compound  space group  case  functional  remark  result
melt-quenched amorphous Si89C6N5 (density 2.272 g/cm³)  -  -  r2SCAN+rVV10  a learned potential made the glass; this method failed its lab check; its conductivities tend to be low  Allen-Feldman thermal conductivity (600 K) 0.789 W/(m K)
Zr2Ga  #194  -  r2SCAN meta-GGA  -  reflectance (450 nm) 53 %; reflectance (550 nm) 50 %; reflectance (633 nm) 49 %; reflectance (650 nm) 50 %
Ba3As4  #43  -  r2SCAN+rVV10  -  electron density of states mass 0.83 m_e; effective density of conduction states at 300 K 1.9e+19 per cm³; distance to the next conduction band 0.04 eV; hole mass 1.0 m_e; hole density of states mass 0.98 m_e; effective density of valence states at 300 K 2.5e+19 per cm³
Zn3Hg3Se4Te2  Cm  -  BEEF-vdW  -  computed band gap 0.00 eV
Os6AlSi  #123  at the lattice parameters of Ni6AlSi  optB88-vdW  -  density of states within about 0.2 eV of the Fermi level 1.107 states/eV per atom
Sn2B2O5  #1  -  r2SCAN meta-GGA  -  largest Pockels coefficient 2.02 pm/V; largest n3r 18.4 pm/V; largest n3r over the permittivity along the field 1.30 pm/V
Cu2AgAu2  #127  -  r2SCAN meta-GGA  -  computed band gap 0.00 eV
Ti2AlC  R3m  -  DFT (PBEsol)  -  volume 13.6 Å³ per atom
CdZnSbAs  Pca21  -  strained cells' levels (r2SCAN, without spin-orbit coupling)  -  holes' deformation potential 1.7 eV
GaAl2PAs2  #44  (100) in-plane biaxial strain of -3%  DFT (PBEsol)  -  energy relative to the unstrained cell 20.26 meV/atom; mean in-plane stress, positive in tension -4.939 GPa
CsK2B4PO10  #2  -  r2SCAN shifted to the HSE06 gap  -  refractive index at 589 nm (at 20° from c) 1.54; refractive index at 589 nm (at 24° from b) 1.58; refractive index at 589 nm (nearly perpendicular to the bc plane) 1.58
Ca2Pd5Zn12  #166  -  r2SCAN meta-GGA  -  field gradient Vzz (Ca) 0.18 ×10²¹ V/m²; field gradient's asymmetry (Ca) 0.00; quadrupole coupling size (Ca) 0.182 MHz; highest NQR line (Ca) 0.039 MHz
ZnScZr2  #99  -  DFT (PBEsol)  -  elastic constant C13 80.90 GPa; elastic constant C33 108.1 GPa; elastic constant C44 53.93 GPa; Drude plasma energy (mean over directions) 2.604 eV; Drude plasma energy (in the basal plane) 2.988 eV; Drude plasma energy (along c) 1.577 eV
NbNi9As2  #123  -  r2SCAN meta-GGA  -  width of hyperbolic range 0.00 eV; mean interband ε2 from 800 to 2500 nm 48
ordered SrPt2Sn1.5Ge0.5  #115  -  r2SCAN meta-GGA  -  computed band gap with spin-orbit coupling 0.00 eV
Rb3Ac2BiS6  #12  N dopant on a S site (N_{S}), 8j site at (0.23, 0.34, 0.71), most favorable growth conditions for the defect  r2SCAN+rVV10 with HSE06 band edges  -  formation energy with Fermi level in mid gap 2.89 eV
Sr2MgSn2  C2/m  -  r2SCAN meta-GGA  -  states at the Fermi level 0.10 per eV per atom
orthorhombic LaGaO3  Pnma  +1.5% biaxial strain in the (001) plane  r2SCAN+D4  -  lowest optical phonon at the zone centre (negative if imaginary) 77.43 cm⁻¹; mean electronic relative permittivity 4.623; long-wavelength refractive index (mean over directions) 2.150
SrZrO3  #62  Sr vacancy defect (v_{Sr}), defect formation energy minimized over growth conditions  r2SCAN with HSE06 band edges  further charges may be stable  formation energy with Fermi level in mid gap 0.57 eV
ordered ZnS0.25Se0.75  #121  +2% uniaxial deformation along [001], cell otherwise fixed  DFT (PBEsol)  -  lowest optical phonon at the zone centre (negative if imaginary) 73.21 cm⁻¹; mean electronic relative permittivity 7.129; long-wavelength refractive index (mean over directions) 2.670
HfV2  #98  -  r2SCAN meta-GGA  -  resistivity times mean free path along worst axis 44.8 ×10⁻¹⁶ Ω m²
Sc2BiSbTe6  #6  two-dimensional crystal, 2 monolayers  rVV10  -  cleavage energy 0.57 J/m²
Ca2La4Sb3N2  #139  -  r2SCAN+rVV10  -  mean Bader basin volume (Ca) 16.0 Å³; mean Bader basin volume (La) 22.7 Å³; mean Bader basin volume (Sb) 50.9 Å³; mean Bader basin volume (N) 18.2 Å³
MgCd2Zn4Te7  #160  -  HSE06 hybrid DFT  -  computed smallest direct gap 1.766 eV